Computed values

r²SCAN+rVV10 gives Np-237 Moessbauer spectrometry of NpIClF [R3m] an isomer shift against NpAl2 (Np) of 34 mm/s.